First-principles data

| Compound | Space group | Method | Result |
|---|---|---|---|
| RaNiBr6 | R-3m, No. 166 | DFT (r2SCAN) | unit-cell volume (hexagonal axes, Z = 3) 719.1 Å³; volume per atom 29.96 Å³ |
| Ni2BeSi2 | P-3m1, No. 164 | DFT (r2SCAN) | unit cell volume (5 atoms) 56.05 Å³ |
| In (indium) | P6_3/mmc, No. 194 | DFT (PBEsol) | unit cell volume 102.5 Å³; number of atoms in the cell 4 |
| PtCu2Al | I-4m2, No. 119 | hybrid DFT (HSE06) | cell volume 105.6 Å³; number of formula units Z 2; volume per atom 13.20 Å³ |
| W3N5 | P4/nmm, No. 129 | DFT (r2SCAN) | volume of the unit cell (16 atoms) 211.4 Å³ |
| MgSnAsP | I2_12_12_1, No. 24 | hybrid DFT (HSE06) | volume of the conventional unit cell 419.7 Å³; number of atoms in the cell 16 |
| NbVC | P3m1 | PET-OMat-S (machine-learned potential) | unit cell volume (3 atoms) 37.88 Å³ |
| HfTaNbWC4 | Cm, No. 8 | DFT (r2SCAN) | unit cell volume 179.5 Å³; number of atoms in the cell 16 |
| SrIn5 | P6/mmm, No. 191 | DFT (r2SCAN) | unit cell volume 166.4 Å³; number of formula units Z 1; volume per atom 27.74 Å³ |
| Sc2TiRh3 | Cmmm, No. 65 | DFT (r2SCAN) | cell volume (Z = 2) 191.7 Å³ |
| IrSi (iridium monosilicide) | P2_1/c, No. 14 | MACE-MPA-0 (machine-learned potential) | unit-cell volume (Z = 4) 110.0 Å³; volume per atom 13.75 Å³ |
| AuInSe2 | I4/mcm, No. 140 | DFT (PBE) | unit cell volume 380.4 Å³; number of atoms in the cell 16 |
| WIr4Bi | I4/mmm, No. 139 | DFT (r2SCAN) | unit cell volume 434.6 Å³; number of formula units Z 4 |
| AgHg2AlTe4 | I-42m, No. 121 | PET-OMat-S (machine-learned potential) | cell volume 545.3 Å³; number of formula units Z 2 |
| pyrite-type palladium diarsenide | - | DFT (r2SCAN) | cell volume V 219.2 Å³; number of formula units Z 4 |
| HfZrV2S8 | P2/m, No. 10 | PBE+D3(BJ) | unit cell volume 225.4 Å³; number of formula units Z 1; volume per atom 18.78 Å³ |
| Sr3CrTi2O9 | P-3m1 | DFT (r2SCAN) | unit-cell volume 174.8 Å³; number of atoms in the cell 15 |
| Ta2Al | I4_1/amd, No. 141 | DFT (PBEsol) | volume of the unit cell (Z = 8) 404.2 Å³ |
| LaRhAs | I4_1md, No. 109 | PET-OMat-S (machine-learned potential) | cell volume 267.9 Å³; number of atoms in the cell 12 |
| ordered Sn0.5Ge0.5 | P-6m2, No. 187 | GFN1-xTB (tight binding) | cell volume (4 atoms) 113.4 Å³ |
| Ca4SiGeO8 | Cmmm, No. 65 | hybrid DFT (HSE06) | unit cell volume 311.2 Å³; number of atoms in the cell 28 |
| CsCdP3O6 | R3, No. 146 | MACE-MPA-0+D3(BJ) (machine-learned potential) | conventional cell volume (hexagonal axes) 580.1 Å³; number of atoms in the cell 33 |
| LiDyTe2 | R-3m, No. 166 | r2SCAN+rVV10 | unit-cell volume (hexagonal axes, 12 atoms) 339.0 Å³; volume per atom 28.25 Å³ |
| Na2PaNpN4 | P2/m, No. 10 | DFT (r2SCAN) | volume of the unit cell 122.0 Å³; number of atoms in the cell 8; volume per atom 15.25 Å³ |